IrPSe [Pmn2$_{1}$, orthorhombic]
functional: r2SCAN meta-GGA
m$_{h}$* along b: 0.25 mₑ
effective hole mass parallel to a: 0.35 mₑ
m*$_{h}$,∥c: 0.86 mₑ

GaInSc$_{2}$O$_{6}$ [P$\bar{3}$m1, trigonal], uniaxial strain ∥ [0001]: -2%
functional: HSE06 hybrid DFT
calculated direct band gap: 3.745 eV
strain energy E$_{s}$: 3.927 meV/atom
stress along the uniaxial loading direction (positive for tension): -4.958 GPa

alpha-SnSe [Pnma], Se vacancy, in the growth that favours it most
functional: r2SCAN+rVV10 with HSE06 band edges
remark: further charges may be stable
ΔE$_{f}$(q = +2) with the Fermi energy at the VBM: 0.36 eV
ΔE$_{f}$(q = +1) with the Fermi energy at the VBM: 1.19 eV
ΔE$_{f}$(q = 0) with the Fermi energy at the VBM: 1.51 eV

ULiCsBr$_{6}$ [P$\bar{3}$1c, trigonal]
functional: r2SCAN+U
Cs 5p orbital occupancy per atom: 6.0
band center ε_5p − E$_{VBM}$ of occupied Cs states: -7.24 eV
U 6d orbital occupancy per atom: 2.2
U 5f orbital occupancy per atom: 2.8
band center ε_5f − E$_{VBM}$ of occupied U states: -0.65 eV
Br 4p orbital occupancy per atom: 5.4

BaMoO4 [P21/m], holes
functional: r2SCAN + SOC
thermopower S with 1e+18 carriers/cm³ at 600 K: 810 μV/K
thermopower S with 1e+19 carriers/cm³ at 600 K: 612 μV/K
thermopower S with 1e+20 carriers/cm³ at 600 K: 414 μV/K
thermopower S with 1e+21 carriers/cm³ at 600 K: 216 μV/K

Ba$_{3}$O [Cmme, orthorhombic], (110)-oriented surface, 6.0 Å slab
functional: r2SCAN meta-GGA
mean nearest-neighbour distance: 2.841 Å
height difference between the highest and lowest nuclei in the film: 4.962 Å
shortest interatomic contact: 2.254 Å

Cs$_{2}$KMnC$_{6}$N$_{6}$ [P2$_{1}$/c, monoclinic]
functional: r2SCAN meta-GGA
highest phonon frequency ω$_{max}$: 2174 cm⁻¹
average phonon frequency ⟨ω⟩: 467 cm⁻¹
first-moment Debye temperature: 896 K
largest gap in the vibrational density of states (VDOS): 1588 cm⁻¹
energy of zero-point lattice vibrations: 86.8 meV/atom
specific heat c$_{v}$ at 298 K: 0.592 J g⁻¹ K⁻¹

CaBa [P6$_{3}$/mmc, hexagonal], at the lattice parameters of BaSr
functional: WC
calculated bandgap: 0.00 eV

Al$_{4}$W$_{2}$La [I4/mmm, tetragonal]
functional: r2SCAN meta-GGA
ρ: 8.12 g/cc
energy relative to the most stable decomposition products: 89 meV/atom
cohesive energy E$_{c}$: 5.13 eV per atom
total DOS at the Fermi energy: 0.50 per eV per atom

Mg3BN3 [P63/mmc]
functional: GW (G₀W₀@r2SCAN)
calculated bandgap: 3.29 eV

Ba$_{7}$SbSe$_{5}$ [Cmcm, orthorhombic]
functional: r2SCAN+rVV10
net magnetic moment μ: 0.08 μB/atom

V$_{4}$SnSe$_{8}$ [F$\bar{4}$3m, cubic]
functional: r2SCAN meta-GGA
cohesive energy E$_{c}$: 4.10 eV per atom
formation energy E$_{f}$ calculated with spin–orbit coupling (SOC): -0.859 eV per atom

Ag3Ga2AlSe6 [I-4], at 300 K
functional: r2SCAN meta-GGA
lattice thermal conductivity κ$_{L}$: 0.72 W/m-K
lattice thermal conductivity κ$_{pure}$ of isotopically pure material: 0.72 W/m-K
lattice thermal conductivity κ$_{L}$ for 100 nm grains: 0.59 W/m-K
thermal diffusivity α (lattice only): 0.45 mm²/s
C$_{V}$ per unit volume: 1.58 MJ/(m³ K)
heat-capacity-weighted anharmonic linewidth (% of frequency): 4.9

C12H8N2Se4 [P-1]
functional: HSE06+D3(BJ)
calculated bandgap: 1.20 eV

pyrite-type nickel diphosphide, conduction-band electrons
functional: HSE06 + SOC
thermopower S with 1e+18 carriers/cm³ at 600 K: 111 μV/K
thermopower S with 1e+19 carriers/cm³ at 600 K: 106 μV/K
thermopower S with 1e+20 carriers/cm³ at 600 K: 44 μV/K
thermopower S with 1e+21 carriers/cm³ at 600 K: -83 μV/K

CaNiSe$_{2}$O$_{8}$ [R$\bar{3}$, rhombohedral]
functional: r2SCAN+U
E above hull: 91 meV/atom
ρ: 4.42 g/cc

Zr2N [I41/amd], (100) surface
functional: r2SCAN+rVV10
electron work function: 3.20 eV

SnZrCa$_{2}$P$_{3}$N [Pm, monoclinic]
functional: MACE-MPA-0 (machine-learned potential)
polycrystalline transverse sound velocity: 2.944 km s⁻¹
θ$_{D}$ from the mean sound velocity: 358.9 K

chalcopyrite AgAlS2 [I-42d]
functional: r2SCAN meta-GGA
dE_g/dT at room temperature: -0.50 meV/K
band gap ZPR: -156 meV
vibrational correction to the energy gap at room temperature including zero-point motion: -245 meV
thermal shift of the energy gap on going from 0 to 300 K: -89 meV
isotropic average of the electronic dielectric tensor: 5.30

Ru$_{4}$K$_{2}$As$_{3}$P [Amm2, orthorhombic]
functional: DFT (PBEsol)
remark: without LO-TO splitting
highest-frequency Γ mode without LO–TO splitting: 388 cm⁻¹

ZnIr$_{2}$Si [Cmcm, orthorhombic]
functional: r2SCAN meta-GGA
Ir–Si nearest-neighbor distance: 2.39 Å
Ir–Zn nearest-neighbor distance: 2.70 Å

CrSbP$_{2}$O$_{8}$ [P2$_{1}$/m, monoclinic]
functional: r2SCAN+U and HSE06
electronic dielectric constant: 3.43
ionic contribution to the dielectric constant: 8.13
index of refraction (n): 1.85
linear birefringence: 0.115
reflectivity below the band gap: 0.089
electronic contribution to the polarizability: 16.2 Å³ per formula unit

CaH$_{2}$O$_{2}$ [P$\bar{3}$m1, trigonal], neutral hydrogen-site vacancy, 70-site supercell
functional: HSE06 hybrid DFT
remark: doubtful
calculated largest gap near E$_{F}$: 3.134 eV

In2GaAs3 [C2221], (110) surface, 5.7 Å film
functional: r2SCAN-L
remark: doubtful: it includes the strain energy of another functional's geometry
E$_{surf}$: 0.68 J m-2

Ga$_{3}$AuHf$_{3}$ [C2/m, monoclinic]
functional: r2SCAN meta-GGA
density of electronic states at ε$_{F}$: 0.60 per eV per atom

CuAg$_{3}$Co$_{3}$ [R3m, rhombohedral]
functional: EAM (force field)
remark: without LO-TO splitting
highest-frequency Γ mode without LO–TO splitting: 270 cm⁻¹

olivine-type Ca$_{2}$SiSe$_{4}$, calcium-site vacancy, 4c position, (x, y, z) = (0.23, 0.25, 0.48), growth chemical potentials minimizing the defect's E$_{form}$
functional: r2SCAN+rVV10 with HSE06 band edges
ΔE$_{f}$(q = +2) with the Fermi energy at the VBM: 1.17 eV
ΔE$_{f}$(q = 0) with the Fermi energy at the VBM: 2.35 eV
ΔE$_{f}$(q = -1) with the Fermi energy at the VBM: 2.73 eV
ΔE$_{f}$(q = -2) with the Fermi energy at the VBM: 4.22 eV

double perovskite CaBa$_{2}$TeO$_{6}$, lanthanum substitutional on calcium
functional: r2SCAN with HSE06 band edges
unpaired-electron count n$_{unp}$ at a net charge of +1: 0.00
unpaired-electron count n$_{unp}$ at a net charge of 0: 1
unpaired-electron count n$_{unp}$ at a net charge of -1: 0.00

Mg6RhPt2 [P-3m1]
functional: r2SCAN meta-GGA
worst-axis resistivity scaling figure of merit ρ$_{0}$ × λ: 14.0 ×10⁻¹⁶ Ω m²

Al$_{2}$Fe$_{7}$ [P$\bar{3}$m1, trigonal], biaxially strained by +3.6% in the (0001) plane, cell otherwise fixed
functional: r2SCAN meta-GGA
lowest q = 0 optical phonon frequency ν$_{opt}$ (minus sign if imaginary): 90.17 cm⁻¹

Tl3PrS3 [P21/m]
functional: r2SCAN+rVV10 shifted to the HSE06 gap
remark: 4f levels left out
calculated absorption onset relative to the band gap: 0.50 eV
photon energy at which the direct absorption coefficient reaches 10 μm⁻¹: 2.77 eV
α$_{dir}$(589 nm): 0.097 per μm
photovoltaic efficiency limit of a 0.5 μm film from direct optical transitions: 13.2 %

Ru$_{2}$MnRbO$_{8}$ [P$\bar{1}$, triclinic]
functional: r2SCAN meta-GGA
O 2p orbital occupancy per atom: 4.8
band center ε_2p − E$_{VBM}$ of occupied O states: -4.33 eV